Computed values

formula	space group	method	remark	result
Zr2NbS6	C2/m	r2SCAN+rVV10	-	cell volume V 388.8 Å³; number of atoms in the cell 18
Ba₃GeO₅	#215	rigid-ion Morse (force field)	-	cell volume V 179.3 Å³; number of formula units Z 1
Hf₂Rh₂Zn	#71	vdW-DF-cx	-	cell volume V (Z = 2) 170.1 Å³
Be₃HgS₄	#215	r²SCAN	-	cell volume V (Z = 1) 136.5 Å³; volume per atom 17.06 Å³
InGa₂AlSb₄	#38	r2SCAN-L	-	cell volume V 490.5 Å³; number of formula units Z 2
Ba₄PdCuZn₂	#187	r2SCAN+D3(BJ)	-	cell volume V (8 atoms) 295.6 Å³
YRu₂GeSi	#107	MACE-MPA-0 (machine-learned potential)	-	cell volume V 176.0 Å³; number of formula units Z 2
RuCo₂NiAl₂	#156	LDA	doubtful	cell volume V (6 atoms) 67.81 Å³
Ag₃CuCl₄	#121	r²SCAN	-	cell volume V (Z = 2) 394.3 Å³
sodium tellurate(VI)	#60	r²SCAN	-	cell volume V 363.4 Å³; number of atoms in the cell 28
Pd	Fm-3m	TPSS	-	cell volume V 59.52 Å³; number of atoms in the cell 4; volume per atom 14.88 Å³
MgMn₆Sn₅Ge	#183	PBEsol	-	cell volume V 213.7 Å³; number of formula units Z 1; volume per atom 16.44 Å³